crystal  symmetry  theory  result
Ta₃Ni  Pm-3m  GGA-PBE  near-Fermi-level density of states (DOS, window half-width ≈ 0.2 eV) 1.176 states/eV per atom; average Fermi velocity 3.519 10⁵ m/s
HfZrTi2N4  Cmmm  GGA-PBEsol  near-Fermi-level density of states (DOS, window half-width ≈ 0.2 eV) 0.402 states/eV per atom
SrZn₅  P6/mmm  optB88-vdW  near-Fermi-level density of states (DOS, window half-width ≈ 0.2 eV) 0.396 states/eV per atom
TiMoC  I4₁md  r²SCAN  near-Fermi-level density of states (DOS, window half-width ≈ 0.2 eV) 0.617 states/eV per atom; Hill shear modulus 72.95 GPa; Hill Young's modulus E_H 195.4 GPa; C11 435.5 GPa; C12 140.2 GPa; C13 112.8 GPa